First-principles data

Calculations on silicon-site zinc (Zn_Si) in 3C-SiC (F-43m) with DD-RSH-CAM yield a 300 K emission peak width (FWHM) for capture of a CBM electron by the 0 charge state of 0.37 eV.
Calculations on Zr on Y's site in YOF (Pnma) with r²SCAN with HSE06 band edges (remark: further charges may be stable) yield a full width at half maximum of the emission band at 300 K for hole capture at charge 0 of 0.73 eV.
Calculations on magnesium-site chromium (Cr_Mg) in orthorhombic Zn2MgO3 (Imm2) with r²SCAN with HSE06 band edges (remark: further charges may be stable) yield a full width at half maximum of the emission band at 300 K for hole capture at charge +1 of 0.71 eV.
Calculations on lithium-site zinc (Zn_Li) in monoclinic Li4SeO5 (C2/c) (site 8f at 0.2 0.34 0.15) with r²SCAN with HSE06 band edges (remark: further charges may be stable) yield a full width at half maximum of the emission band at 300 K for hole capture at charge -1 of 0.70 eV.
Calculations on a zinc-site vacancy (V_Zn) in cubic Zn8Se7S (F-43m) (site 16e at 0.62 0.62 0.62) with r²SCAN with HSE06 band edges yield a 300 K emission peak width (FWHM) for capture of a CBM electron by the -1 charge state of 0.34 eV.
With HSE06, we obtain for oxygen-site fluorine (F_O) in brannerite-type V2ZnO6 (C2/m) (site 4i at 0.35 0 0.89) a full width at half maximum of the emission band at 300 K for hole capture at charge 0 of 0.68 eV.
With r²SCAN with HSE06 band edges, we obtain for strontium-site barium (Ba_Sr) in orthorhombic SrNH (Pnma) a 300 K emission peak width (FWHM) for capture of a CBM electron by the +1 charge state of 0.48 eV.
With r²SCAN with HSE06 band edges, we obtain for yttrium-site magnesium (Mg_Y) in orthorhombic YSi3N5 (P212121) (remark: further charges may be stable) a 300 K emission peak width (FWHM) for capture of a CBM electron by the 0 charge state of 0.64 eV.
Calculations on Bi on Zn's site in ZnInGaO4 (R3m) with DD-RSH-CAM (remark: further charges may be stable) yield a 300 K emission peak width (FWHM) for capture of a CBM electron by the +2 charge state of 0.61 eV.
Calculations on the hydrogen interstitial (H_i) in ceria (CeO2) (Fm-3m) with r²SCAN with HSE06 band edges yield a full width at half maximum of the emission band at 300 K for hole capture at charge 0 of 0.46 eV.
Calculations on silicon-site aluminum (Al_Si) in triclinic CaSi2O5 (P-1) (site 1a at 0 0 0) with r²SCAN with HSE06 band edges (remark: further charges may be stable) yield a 300 K emission peak width (FWHM) for capture of a CBM electron by the 0 charge state of 0.89 eV.
Calculations on a titanium self-interstitial (Ti_i) in monoclinic Ti7Zr5O24 (Pc) with r²SCAN with HSE06 band edges yield a full width at half maximum of the emission band at 300 K for hole capture at charge +3 of 0.64 eV.
Calculations on gallium-site vanadium in orthorhombic Ga2InN3 (Cmc21) with r²SCAN with HSE06 band edges (remark: further charges may be stable) yield a full width at half maximum of the emission band at 300 K for hole capture at charge +1 of 0.48 eV.
With r²SCAN with HSE06 band edges, we obtain for a silicon-site vacancy (V_Si) in tetragonal SiS2 (I-42d) (remark: further charges may be stable) a full width at half maximum of the emission band at 300 K for hole capture at charge -1 of 0.65 eV.
With r²SCAN+rVV10 with HSE06 band edges, we obtain for Ga on Se's site in chalcopyrite AgGaSe2 (I-42d) (remark: further charges may be stable) a full width at half maximum of the emission band at 300 K for hole capture at charge 0 of 0.25 eV.
With r²SCAN+rVV10 with HSE06 band edges, we obtain for a cadmium self-interstitial (Cd_i) in trigonal ZnCdTe2 (P3m1) (remark: further charges may be stable) a 300 K emission peak width (FWHM) for capture of a CBM electron by the +2 charge state of 0.21 eV.
Calculations on oxygen-site nitrogen (N_O) in trigonal NbBaSbO6 (P-31c) with r²SCAN with HSE06 band edges yield a full width at half maximum of the emission band at 300 K for hole capture at charge -1 of 0.64 eV.
Calculations on gallium on the copper site (Ga_Cu) in monoclinic GaBeCuSe3 (Cm) with r²SCAN with HSE06 band edges (remark: further charges may be stable) yield a full width at half maximum of the emission band at 300 K for hole capture at charge +1 of 0.37 eV.
Calculations on barium-site yttrium (Y_Ba) in tetragonal MoBaO4 with r²SCAN with HSE06 band edges (remark: further charges may be stable) yield a full width at half maximum of the emission band at 300 K for hole capture at charge 0 of 0.70 eV.
With r²SCAN with HSE06 band edges, we obtain for an yttrium-site vacancy (V_Y) in YAG (Al5Y3O12) (Ia-3d) a 300 K emission peak width (FWHM) for capture of a CBM electron by the -2 charge state of 0.74 eV.
With DD-RSH-CAM, we obtain for a germanium self-interstitial (Ge_i) in orthorhombic Bi2GeO5 (Cmc21) (remark: further charges may be stable) a full width at half maximum of the emission band at 300 K for hole capture at charge +3 of 0.75 eV.
Calculations on interstitial As in B-Ta2O5 (C2/c) with r²SCAN with HSE06 band edges (remark: further charges may be stable) yield a full width at half maximum of the emission band at 300 K for hole capture at charge -1 of 0.57 eV.
With HSE06, we obtain for interstitial H in Mg2V2O7 (P-1) a full width at half maximum of the emission band at 300 K for hole capture at charge 0 of 0.78 eV.
With r²SCAN+rVV10 with HSE06 band edges, we obtain for a lead self-interstitial (Pb_i) in orthorhombic PbIBr (Pnma) (remark: further charges may be stable) a full width at half maximum of the emission band at 300 K for hole capture at charge 0 of 0.36 eV.